{"formula": "Al2W3O12", "sg": "Pbcn", "xc": "DFT-HSE06", "calculated smallest direct gap [eV]": 6.194}
{"formula": "La3MgRu", "sg": "Pm-3m, no. 221", "case": "cell parameters taken from MgLa3Fe", "xc": "DFT-HSE06", "density of states within about 0.2 eV of the Fermi level [states/eV per atom]": 0.648}